{"formula": "Hg2Mg3Se3Te2", "sg": "#8", "xc": "PBEsol", "volume of the conventional unit cell [Å³]": 594.9, "number of formula units Z": 2}
{"formula": "BaCaCd", "sg": "P21/m", "xc": "PBEsol", "conventional cell volume (6 atoms) [Å³]": 238.3}
{"formula": "CsSc3O5", "sg": "#47", "xc": "PBEsol", "unit cell volume (9 atoms) [Å³]": 130.0, "volume per atom [Å³]": 14.45}
{"formula": "FeSb8(BF4)7F36", "sg": "#6", "xc": "r²SCAN+rVV10", "unit cell volume (Z = 1) [Å³]": 1022}
{"formula": "K4Sc14S21", "sg": "C2/m", "xc": "r2SCAN", "volume of the conventional unit cell (Z = 2) [Å³]": 1724}
{"formula": "α-CuVO3", "xc": "r2SCAN", "unit-cell volume (hexagonal axes, Z = 18) [Å³]": 990.0}
{"formula": "Sr6PtAu3", "sg": "#14", "xc": "r2SCAN", "volume of the conventional unit cell [Å³]": 698.2, "number of formula units Z": 2, "volume per atom [Å³]": 34.91}
{"formula": "BaAg2RhCl8", "sg": "#2", "xc": "r²SCAN+rVV10", "unit cell volume [Å³]": 291.2, "number of formula units Z": 1, "volume per atom [Å³]": 24.27}
{"formula": "Pt2SiGe3", "sg": "#224", "xc": "r2SCAN", "cell volume V [Å³]": 211.8, "number of atoms in the cell": 12, "volume per atom [Å³]": 17.65}
{"formula": "ScTa6Nb2", "sg": "#164", "xc": "r2SCAN", "volume of the unit cell [Å³]": 167.2, "number of formula units Z": 1}
{"formula": "Al2B2Sb3P", "sg": "#187", "xc": "r²SCAN+D3(BJ)", "remark": "doubtful: it relaxed to a cell whose proportions differ from the given one's by over 8%", "cell volume V [Å³]": 174.4, "number of atoms in the cell": 8}
{"formula": "ZrPd2Si2", "sg": "#139", "xc": "PET-OMAD-S (machine-learned potential)", "unit cell volume (10 atoms) [Å³]": 154.7, "volume per atom [Å³]": 15.47}
{"formula": "Fr3RhH6", "sg": "#225", "xc": "r2SCAN", "conventional cell volume [Å³]": 802.8, "number of atoms in the cell": 40}
{"formula": "LaThRu2", "sg": "#221", "xc": "r²SCAN+rVV10", "unit cell volume [Å³]": 355.0, "number of formula units Z": 4, "volume per atom [Å³]": 22.19}
{"formula": "Y2MgCo", "sg": "#123", "xc": "r2SCAN", "unit cell volume (4 atoms) [Å³]": 95.88, "volume per atom [Å³]": 23.97}
{"formula": "Mn2Fe4CoNiPd4", "sg": "#25", "xc": "PET-OMat-S (machine-learned potential)", "volume of the unit cell (Z = 1) [Å³]": 160.6, "volume per atom [Å³]": 13.38}
{"formula": "Au", "sg": "#225", "xc": "EAM (force field)", "volume of the unit cell (4 atoms) [Å³]": 67.92}
{"formula": "Hf2Sn3O10", "sg": "#12", "xc": "r2SCAN", "volume of the unit cell [Å³]": 366.0, "number of formula units Z": 2, "volume per atom [Å³]": 12.20}
{"formula": "Pb2FeOsO6", "sg": "#107", "xc": "HSE06", "unit cell volume (20 atoms) [Å³]": 260.4}
{"formula": "Cu3HgTi24Se48I", "sg": "#6", "xc": "r²SCAN+rVV10", "cell volume [Å³]": 1873, "number of atoms in the cell": 77}
{"formula": "BiF3", "sg": "#63", "xc": "r²SCAN+D3(BJ)", "unit cell volume [Å³]": 214.8, "number of atoms in the cell": 16}
{"formula": "Cu2ZnSnSe4", "sg": "#5", "xc": "PBEsol+D3(BJ)", "unit-cell volume (16 atoms) [Å³]": 361.8}
{"formula": "Lu", "sg": "#194", "xc": "r2SCAN", "volume of the conventional unit cell (2 atoms) [Å³]": 59.26, "volume per atom [Å³]": 29.63}
{"formula": "Cr4GaTe4Se4", "sg": "#216", "xc": "PBEsol", "volume of the conventional unit cell (Z = 4) [Å³]": 1091, "volume per atom [Å³]": 20.97}